First-principles data

According to r²SCAN, CaSn7 (Fm-3m) has a free-carrier plasma frequency of 5.41 eV, a Fermi velocity v_F (rms) of 8.43 ×10⁵ m/s and a ρ_0λ product of 15.2 ×10⁻¹⁶ Ω m².
At the r²SCAN level, Hf₃TaC₄ (Cmmm, orthorhombic) shows a free-carrier plasma frequency of 5.53 eV, a Fermi velocity v_F (rms) of 8.93 ×10⁵ m/s, a ρ_0λ product of 14.6 ×10⁻¹⁶ Ω m², a minimum plasma energy ħω_p of 5.46 eV, a maximum plasma frequency of 5.58 eV and a product of resistivity and electron mean free path along the most favourable axis of 14.4 ×10⁻¹⁶ Ω m².
At the r²SCAN+rVV10 level, Rb₃K₂BaBr₆ (C2/m, monoclinic) shows a free-carrier plasma frequency of 1.82 eV, a Fermi velocity v_F (rms) of 4.04 ×10⁵ m/s, a ρ_0λ product of 66.0 ×10⁻¹⁶ Ω m², a minimum plasma energy ħω_p of 1.32 eV, a maximum plasma frequency of 2.38 eV and a product of resistivity and electron mean free path along the most favourable axis of 39.6 ×10⁻¹⁶ Ω m².
According to r²SCAN, MoRh2Al8 (Immm) has a free-carrier plasma frequency of 2.95 eV, a Fermi velocity v_F (rms) of 5.87 ×10⁵ m/s, a ρ_0λ product of 35.1 ×10⁻¹⁶ Ω m², a minimum plasma energy ħω_p of 1.52 eV, a maximum plasma frequency of 4.34 eV and a product of resistivity and electron mean free path along the most favourable axis of 16.9 ×10⁻¹⁶ Ω m².
At the r²SCAN level, HfCoAs₂ (P4/nmm, tetragonal) shows a free-carrier plasma frequency of 4.82 eV, a Fermi velocity v_F (rms) of 6.73 ×10⁵ m/s, a ρ_0λ product of 15.5 ×10⁻¹⁶ Ω m², a minimum plasma energy ħω_p of 3.48 eV, a maximum plasma frequency of 5.37 eV and a product of resistivity and electron mean free path along the most favourable axis of 12.9 ×10⁻¹⁶ Ω m².
At the r²SCAN level, LaPd₈In₂ (C2/m, monoclinic) shows a free-carrier plasma frequency of 3.82 eV, a Fermi velocity v_F (rms) of 5.06 ×10⁵ m/s, a ρ_0λ product of 18.3 ×10⁻¹⁶ Ω m², a minimum plasma energy ħω_p of 3.44 eV, a maximum plasma frequency of 4.07 eV and a product of resistivity and electron mean free path along the most favourable axis of 16.8 ×10⁻¹⁶ Ω m².
According to r²SCAN, Mg14ZnSb (P-6m2) has a free-carrier plasma frequency of 4.62 eV, a Fermi velocity v_F (rms) of 7.13 ×10⁵ m/s, a ρ_0λ product of 17.3 ×10⁻¹⁶ Ω m², a minimum plasma energy ħω_p of 4.26 eV, a maximum plasma frequency of 5.28 eV and a product of resistivity and electron mean free path along the most favourable axis of 14.2 ×10⁻¹⁶ Ω m².
At the r²SCAN level, MgAuIn (F4̄3m, cubic) shows a free-carrier plasma frequency of 7.66 eV, a Fermi velocity v_F (rms) of 11.5 ×10⁵ m/s and a ρ_0λ product of 9.97 ×10⁻¹⁶ Ω m².
At the r²SCAN level, Co₆IrPt (P6̄m2, hexagonal) shows a free-carrier plasma frequency of 5.40 eV, a Fermi velocity v_F (rms) of 4.07 ×10⁵ m/s, a ρ_0λ product of 8.72 ×10⁻¹⁶ Ω m², a minimum plasma energy ħω_p of 4.99 eV, a maximum plasma frequency of 6.15 eV and a product of resistivity and electron mean free path along the most favourable axis of 5.84 ×10⁻¹⁶ Ω m².
At the r²SCAN+U level, NH4CuCl3 (P-4m2) shows a free-carrier plasma frequency of 2.23 eV, a Fermi velocity v_F (rms) of 4.41 ×10⁵ m/s, a ρ_0λ product of 45.5 ×10⁻¹⁶ Ω m², a minimum plasma energy ħω_p of 0.31 eV, a maximum plasma frequency of 2.72 eV and a product of resistivity and electron mean free path along the most favourable axis of 30.6 ×10⁻¹⁶ Ω m².
According to r²SCAN, Sc₄MgAg₅ (P4/mmm, tetragonal) has a free-carrier plasma frequency of 4.68 eV, a Fermi velocity v_F (rms) of 5.04 ×10⁵ m/s, a ρ_0λ product of 12.2 ×10⁻¹⁶ Ω m², a minimum plasma energy ħω_p of 4.45 eV, a maximum plasma frequency of 4.78 eV and a product of resistivity and electron mean free path along the most favourable axis of 11.6 ×10⁻¹⁶ Ω m².
At the r²SCAN level, BaMgPt₂Ga (I4̄m2, tetragonal) shows a free-carrier plasma frequency of 4.63 eV, a Fermi velocity v_F (rms) of 6.19 ×10⁵ m/s, a ρ_0λ product of 14.9 ×10⁻¹⁶ Ω m², a minimum plasma energy ħω_p of 4.16 eV, a maximum plasma frequency of 4.84 eV and a product of resistivity and electron mean free path along the most favourable axis of 13.3 ×10⁻¹⁶ Ω m².
At the r²SCAN level, Ca₂VIr₃ (P6₃/mmc, hexagonal) shows a free-carrier plasma frequency of 3.67 eV, a Fermi velocity v_F (rms) of 3.89 ×10⁵ m/s, a ρ_0λ product of 16.7 ×10⁻¹⁶ Ω m², a minimum plasma energy ħω_p of 3.35 eV, a maximum plasma frequency of 4.24 eV and a product of resistivity and electron mean free path along the most favourable axis of 14.1 ×10⁻¹⁶ Ω m².
At the r²SCAN level, Ag₂AuZn₂ (Immm, orthorhombic) shows a free-carrier plasma frequency of 7.81 eV, a Fermi velocity v_F (rms) of 12.4 ×10⁵ m/s, a ρ_0λ product of 10.4 ×10⁻¹⁶ Ω m², a minimum plasma energy ħω_p of 6.94 eV, a maximum plasma frequency of 8.25 eV and a product of resistivity and electron mean free path along the most favourable axis of 9.58 ×10⁻¹⁶ Ω m².
At the r²SCAN level, Sc₃InO (Cmcm, orthorhombic) shows a free-carrier plasma frequency of 1.69 eV, a Fermi velocity v_F (rms) of 2.38 ×10⁵ m/s, a ρ_0λ product of 45.4 ×10⁻¹⁶ Ω m², a minimum plasma energy ħω_p of 1.41 eV, a maximum plasma frequency of 1.96 eV and a product of resistivity and electron mean free path along the most favourable axis of 33.9 ×10⁻¹⁶ Ω m².
At the r²SCAN level, Y₅In (Cmmm, orthorhombic) shows a free-carrier plasma frequency of 1.87 eV, a Fermi velocity v_F (rms) of 1.98 ×10⁵ m/s, a ρ_0λ product of 30.2 ×10⁻¹⁶ Ω m², a minimum plasma energy ħω_p of 1.65 eV, a maximum plasma frequency of 2.08 eV and a product of resistivity and electron mean free path along the most favourable axis of 24.9 ×10⁻¹⁶ Ω m².
At the r²SCAN level, FeNiIr6 (P4/mmm) shows a free-carrier plasma frequency of 4.56 eV, a Fermi velocity v_F (rms) of 3.32 ×10⁵ m/s, a ρ_0λ product of 9.11 ×10⁻¹⁶ Ω m², a minimum plasma energy ħω_p of 4.50 eV, a maximum plasma frequency of 4.67 eV and a product of resistivity and electron mean free path along the most favourable axis of 8.88 ×10⁻¹⁶ Ω m².
At the r²SCAN level, Nb₂MoFe (P4/mmm, tetragonal) shows a free-carrier plasma frequency of 5.83 eV, a Fermi velocity v_F (rms) of 5.25 ×10⁵ m/s, a ρ_0λ product of 8.43 ×10⁻¹⁶ Ω m², a minimum plasma energy ħω_p of 5.79 eV, a maximum plasma frequency of 5.92 eV and a product of resistivity and electron mean free path along the most favourable axis of 8.41 ×10⁻¹⁶ Ω m².
At the r²SCAN level, SrPd4GaSn2 (R-3m) shows a free-carrier plasma frequency of 5.36 eV, a Fermi velocity v_F (rms) of 7.28 ×10⁵ m/s, a ρ_0λ product of 13.1 ×10⁻¹⁶ Ω m², a minimum plasma energy ħω_p of 3.26 eV, a maximum plasma frequency of 6.15 eV and a product of resistivity and electron mean free path along the most favourable axis of 10.6 ×10⁻¹⁶ Ω m².
According to r²SCAN, MgNi₄Al₃ (P4/mmm, tetragonal) has a free-carrier plasma frequency of 5.86 eV, a Fermi velocity v_F (rms) of 6.06 ×10⁵ m/s, a ρ_0λ product of 9.21 ×10⁻¹⁶ Ω m², a minimum plasma energy ħω_p of 4.65 eV, a maximum plasma frequency of 6.38 eV and a product of resistivity and electron mean free path along the most favourable axis of 7.64 ×10⁻¹⁶ Ω m².
At the r²SCAN level, Pr2Co14Al3 (R-3m) shows a free-carrier plasma frequency of 2.85 eV, a Fermi velocity v_F (rms) of 2.07 ×10⁵ m/s, a ρ_0λ product of 17.7 ×10⁻¹⁶ Ω m², a minimum plasma energy ħω_p of 2.60 eV, a maximum plasma frequency of 3.30 eV and a product of resistivity and electron mean free path along the most favourable axis of 14.2 ×10⁻¹⁶ Ω m².
At the r²SCAN level, CoGa₅ (I4/mcm, tetragonal) shows a free-carrier plasma frequency of 2.71 eV, a Fermi velocity v_F (rms) of 3.91 ×10⁵ m/s, a ρ_0λ product of 28.4 ×10⁻¹⁶ Ω m², a minimum plasma energy ħω_p of 2.71 eV, a maximum plasma frequency of 2.71 eV and a product of resistivity and electron mean free path along the most favourable axis of 27.8 ×10⁻¹⁶ Ω m².
According to r²SCAN, Y₅Ga₂Sn₂ (Cmce, orthorhombic) has a free-carrier plasma frequency of 1.94 eV, a Fermi velocity v_F (rms) of 2.82 ×10⁵ m/s, a ρ_0λ product of 40.0 ×10⁻¹⁶ Ω m², a minimum plasma energy ħω_p of 1.80 eV, a maximum plasma frequency of 2.10 eV and a product of resistivity and electron mean free path along the most favourable axis of 33.6 ×10⁻¹⁶ Ω m².
At the r²SCAN level, ZrMn₄Al (F4̄3m, cubic) shows a free-carrier plasma frequency of 2.04 eV, a Fermi velocity v_F (rms) of 1.85 ×10⁵ m/s and a ρ_0λ product of 24.2 ×10⁻¹⁶ Ω m².